{"compound": "Sn3GeS2Se6", "space_group": "P3m1", "method": "optB88-vdW", "cell volume [Å³]": 307.5, "number of formula units Z": 1}
{"compound": "Fe₄Co₅", "space_group": "I4/mmm, no. 139", "method": "r2SCAN", "cell volume [Å³]": 204.5, "number of atoms in the cell": 18}
{"compound": "LaAu6In2", "space_group": "Immm", "method": "r2SCAN", "cell volume [Å³]": 398.0, "number of formula units Z": 2}
{"compound": "NiCu₂Al", "space_group": "F4̄3m, no. 216", "method": "revPBE", "cell volume (Z = 4) [Å³]": 198.4}
{"compound": "Ru4Al3Ga", "space_group": "Im-3m", "method": "r2SCAN", "cell volume [Å³]": 213.1, "number of formula units Z": 2, "volume per atom [Å³]": 13.32}
{"compound": "VPd3", "space_group": "P63/mmc", "method": "SevenNet-0 (machine-learned potential)", "cell volume (Z = 2) [Å³]": 118.6}
{"compound": "Zr₉Be₈Si₄Te₃", "space_group": "P6̄2m, no. 189", "method": "r2SCAN", "cell volume (24 atoms) [Å³]": 401.3, "volume per atom [Å³]": 16.72}
{"compound": "TaVS₅", "space_group": "I4mm, no. 107", "method": "PBE", "cell volume (14 atoms) [Å³]": 447.0}
{"compound": "Cs2KAlBr6", "space_group": "Fm-3m", "method": "r²SCAN+rVV10", "cell volume (Z = 4) [Å³]": 1378}
{"compound": "HfPdGa", "space_group": "P6̄m2, no. 187", "method": "SG4", "cell volume [Å³]": 49.44, "number of atoms in the cell": 3}
{"compound": "ScInGa₂O₆", "space_group": "R3, no. 146", "method": "MACE-MPA-0 (machine-learned potential)", "cell volume (hexagonal axes, 30 atoms) [Å³]": 336.2, "volume per atom [Å³]": 11.21}
{"compound": "InGaSb₂", "space_group": "R3m, no. 160", "method": "PBEsol", "cell volume (hexagonal axes) [Å³]": 1517, "number of atoms in the cell": 48}